First-principles data

r2SCAN gives orthorhombic Ni2GaGe (Pmm2) (spin-orbit: if heavy) a 300 K resistivity of 8-nm-wide square nanowires from r2SCAN, corrected for spin-orbit interaction where applicable of 10.3 micro-ohm cm.

r2SCAN predicts that NaCa2C6S2 (P3m1) has a 300 K resistivity of 8-nm-wide square nanowires from r2SCAN, corrected for spin-orbit interaction where applicable of 18.3 micro-ohm cm, an electron Drude lifetime τD at T = 300 K from r2SCAN, with spin–orbit correction if any of 40.6 fs, a phonon-limited electrical resistivity at 77 K from the Ziman formula of 0.74 micro-ohm cm, a ħω_p (r2SCAN, incl. any SOC correction) of 3.44 eV, a phonon-limited TCR at 300 K (r2SCAN, including any SOC correction) of 0.685 % per K and a r2SCAN electrical resistivity anisotropy ratio (max/min, including any SOC correction) of 445.90.